DFT results

r2SCAN predicts that MnAgAu6 (Amm2, no. 38) has a net magnetic moment of 0.00 μB per formula unit. r2SCAN gives SmNiSi2 (Cmcm) (remark: 4f moments left out) a net magnetic moment per formula unit of 0.00 μB. r2SCAN gives C15 LaRh2 a magnetic moment of 0.00 μB per formula unit. r2SCAN gives Y2FeSi2 (Immm, no. 71) a magnetic moment per formula unit of 0.00 μB. r2SCAN+U gives LiYVO4 (P-42_1m, no. 113) a net magnetic moment of 0.00 μB/formula unit. r2SCAN predicts that alpha-Co2Si has a total spin moment of 1.54 μB per formula unit. r2SCAN predicts that Ni2HgAl3 (R-3m, no. 166) has a net moment of 0.00 μB/formula unit. r2SCAN gives SrNi2AcO6 (Fm-3m) a magnetic moment of 1.04 μB/formula unit. r2SCAN gives TaRuP (Pnma, no. 62) a total spin moment of 0.00 μB/formula unit. r2SCAN predicts that MgEr2 (I4/mmm, no. 139) (remark: another spin order may be lower) has a net moment of 6.80 μB per formula unit. HSE06 gives vaterite LuBO3 (C2/c, no. 15) a magnetic moment of 0.00 μB/formula unit. r2SCAN+rVV10 gives PtVSe4 (Cm, no. 8) a total spin moment of 1.00 μB/formula unit. HSE06 gives NaLiS (P4/nmm) a magnetic moment of 0.00 μB/formula unit. vdW-DF-C09 predicts that FeCoPdNi (P4mm, no. 99) (remark: another spin order may be lower) has a total spin moment of 5.47 μB per formula unit. r2SCAN+U gives Ge2O3 (P2_1/c, no. 14) a total spin moment of 0.00 μB per formula unit. r2SCAN+rVV10 predicts that CsTlPo4 (P4/mmm, no. 123) has a magnetic moment per formula unit of 0.00 μB. r2SCAN+rVV10 predicts that Au2CSe (Pc, no. 7) has a magnetic moment of 0.00 μB/formula unit. r2SCAN+rVV10 gives Zn2In2GaAs3Te2 (P1, no. 1) a magnetic moment per formula unit of 0.00 μB. r2SCAN+U gives Sr3Cu2O5 (Immm, no. 71) a magnetic moment of 0.00 μB per formula unit. r2SCAN predicts that Li4ZrPt3Au2 (P4/mmm, no. 123) has a magnetic moment of 0.00 μB per formula unit. r2SCAN gives Zn2SiS4 (I-42m, no. 121) a magnetic moment of 0.00 μB per formula unit. r2SCAN gives NiAlSi (P4_2/mmc, no. 131) a magnetic moment of 0.00 μB per formula unit. r2SCAN gives FeTaO4 (P-421m) a net moment of 0.00 μB per formula unit. PBE predicts that khatyrkite (CuAl2) has a total spin moment of 0.00 μB/formula unit. r2SCAN+U predicts that CoZrF6 (P-1, no. 2) has a magnetic moment of 0.00 μB per formula unit. PBE predicts that CoMg2Zn2O5 (Imm2, no. 44) (remark: another spin order may be lower) has a total magnetic moment per formula unit of 3.00 μB. HSE06+D3(BJ) predicts that CuSnO3 (R32, no. 155) (remark: another spin order may be lower) has a total magnetic moment per formula unit of 1.0 μB. r2SCAN+rVV10 gives SrCaSi (Pnma) a net magnetic moment of 0.00 μB/formula unit. r2SCAN predicts that MnFeNiGa (F-43m, no. 216) has a net moment of 4.13 μB/formula unit. r2SCAN+rVV10 gives InGaO2 (R32, no. 155) a total magnetic moment per formula unit of 0.00 μB. r2SCAN predicts that Cu2SiO3 (Cmcm) has a magnetic moment of 0.00 μB/formula unit. r2SCAN gives Mn5Co6Si (Immm, no. 71) a net magnetic moment of 21.0 μB/formula unit.